orthorhombic HfSe$_{5}$ (space group Cmcm) | r2SCAN+D3(BJ) | volume of the conventional unit cell (Z = 4) 622.9 Å³
trigonal CdZn$_{4}$O$_{5}$ (space group P3m1) | r2SCAN | volume of the conventional unit cell 252.8 Å³ | number of formula units Z 2
K2MoO6Ti (space group Amm2, no. 38) | r2SCAN | volume of the conventional unit cell (Z = 2) 255.5 Å³ | volume per atom 12.77 Å³
monoclinic Cu$_{3}$RuO$_{4}$ (space group C2/m) | r2SCANh | volume of the conventional unit cell 188.3 Å³ | number of formula units Z 2
trigonal BaMg$_{2}$Sb$_{2}$ (space group P$\bar{3}$m1) | HSE06 | volume of the conventional unit cell 162.2 Å³ | number of atoms in the cell 5
trigonal SeP$_{2}$O$_{6}$F$_{2}$ (space group P$\bar{3}$) | HSE06+D3 | volume of the conventional unit cell 144.6 Å³ | number of atoms in the cell 11
tetragonal TaNb$_{3}$Ru$_{4}$ (space group P4/mmm) | PET-OMAD-S (machine-learned potential) | volume of the conventional unit cell 124.2 Å³ | number of formula units Z 1
tetragonal CdZn$_{3}$Te$_{4}$ (space group I$\bar{4}$2m) | HSE06 | volume of the conventional unit cell 487.5 Å³ | number of formula units Z 2